Calculated properties

Formula; Symmetry; System; Functional; Result
MgHg3Te4; P-43m, no. 215; lithium-for-magnesium substitution (Li(Mg)), growth conditions giving the lowest defect formation energy; r²SCAN+rVV10 with HSE06 band edges; formation energy with Fermi level in mid gap 0.35 eV
Al5P4Sb; Imm2, no. 44; lattice fixed to that of Ga5P4Sb; r2SCAN; lowest optical phonon at the zone centre (negative if imaginary) 74.79 cm⁻¹